Calculations on WMoS₂Se₂ (P3m1) with optB88-vdW yield a cell volume V of 119.9 Å³, a number of formula units Z of 1 and a volume per atom of 19.99 Å³.

With r2SCAN, we obtain for CaCu3Rh4O12 (Im-3) a volume of the unit cell (40 atoms) of 403.2 Å³ and a volume per atom of 10.08 Å³.

Calculations on SrCuCl₄ (I4/mcm) with SevenNet-0 (machine-learned potential) yield a conventional cell volume of 612.5 Å³, a number of atoms in the cell of 24 and a volume per atom of 25.52 Å³.

With r2SCAN, we obtain for MgAl₃ (R-3m) a unit cell volume (hexagonal axes) of 209.0 Å³ and a number of atoms in the cell of 12.

With PET-MAD-S 1.6 (machine-learned potential), we obtain for In2ZrCl6 (C2/m) (remark: doubtful) a cell volume of 526.5 Å³ and a number of formula units Z of 2.

Calculations on RbLiSrCl₄ (P2₁/m) with r²SCAN+rVV10 yield a volume of the conventional unit cell (14 atoms) of 379.5 Å³.

Calculations on TaVO₅ (P-1) with HSE06 yield a cell volume of 155.9 Å³ and a number of atoms in the cell of 14.

With r²SCAN+U, we obtain for Ga₂CrO₅ (P2/m) a unit cell volume (Z = 8) of 678.4 Å³.

Calculations on Hf₂VSi₂ (P4/mbm) with PBEsol yield a unit cell volume of 161.0 Å³ and a number of formula units Z of 2.

With GAM, we obtain for Sn5Ge4Si (I-4) a unit cell volume of 618.2 Å³ and a number of formula units Z of 2.

With r²SCAN+rVV10, we obtain for LiSrInAs₂ (C2/m) a unit-cell volume of 517.8 Å³, a number of atoms in the cell of 20 and a volume per atom of 25.89 Å³.

Calculations on 1T'-MoTe₂ with PBE+D3(BJ) yield a volume of the conventional unit cell of 288.5 Å³ and a number of formula units Z of 4.

Calculations on In₇GaSb₅As₃ (P3m1) with SOGGA yield a unit cell volume of 498.1 Å³ and a number of formula units Z of 1.

With MACE-MPA-0 (machine-learned potential), we obtain for Pd2PtZn2O8 (C2/m) a volume of the unit cell of 309.8 Å³ and a number of atoms in the cell of 26.

With MACE-MPA-0 (machine-learned potential), we obtain for Li7MnAs4 (P-42m) a conventional cell volume (12 atoms) of 231.0 Å³.

Calculations on CaAlSi (C2/m) with r2SCAN yield a unit cell volume of 283.0 Å³, a number of formula units Z of 4 and a volume per atom of 23.58 Å³.

Calculations on SrCu6In6 (Immm) with r2SCAN yield a unit-cell volume of 468.0 Å³ and a number of atoms in the cell of 26.

With PBE+D3(BJ), we obtain for Ca₂CdSnCl₈ (P4mm) a volume of the unit cell of 326.8 Å³ and a number of atoms in the cell of 12.

With r²SCAN+rVV10, we obtain for Fe₇Pd (I4/mmm) a cell volume of 194.5 Å³ and a number of formula units Z of 2.

Calculations on Nb₃CN₂ (C2/m) with PBEsol yield a volume of the unit cell of 256.2 Å³, a number of formula units Z of 4 and a volume per atom of 10.67 Å³.

Calculations on OsPt3B (P-3m1) with r2SCAN yield a conventional cell volume (10 atoms) of 133.4 Å³ and a volume per atom of 13.34 Å³.

Calculations on NiFe (C2) with PBEsol yield a unit cell volume (12 atoms) of 129.9 Å³.

Calculations on K₂IrBr₂F₄ (C2/m) with r2SCAN yield a volume of the conventional unit cell (18 atoms) of 401.8 Å³.

With EAM (force field), we obtain for Co₆AgNi (P-6m2) a cell volume V of 95.80 Å³ and a number of atoms in the cell of 8.

With r2SCAN, we obtain for CsAgPtF₆ (P312) a unit cell volume (9 atoms) of 191.2 Å³ and a volume per atom of 21.24 Å³.

Calculations on Zn₃AlAsTe₃ (R3m) with r²SCAN+rVV10 yield a conventional cell volume (hexagonal axes, Z = 3) of 642.5 Å³.

With PBEsol, we obtain for MgZr₃N (Pm-3m) a cell volume (Z = 1) of 89.91 Å³.

With r2SCAN, we obtain for KNa2PuO5 (Immm) a volume of the unit cell of 275.0 Å³ and a number of formula units Z of 2.

Calculations on MoAuZn (P4mm) with MS1 yield a unit cell volume of 91.47 Å³ and a number of atoms in the cell of 6.

Calculations on Ni2AuAgSn4 (P2/m) with BEEF-vdW yield a unit cell volume (8 atoms) of 167.4 Å³.

With r²SCAN+rVV10, we obtain for RbTlF₂ (P4/nmm) a unit cell volume of 156.7 Å³ and a number of atoms in the cell of 8.

With r2SCAN, we obtain for ordered Hf₀.₅Ti₀.₅O₂ (Pbcn) a cell volume V of 271.4 Å³ and a number of atoms in the cell of 24.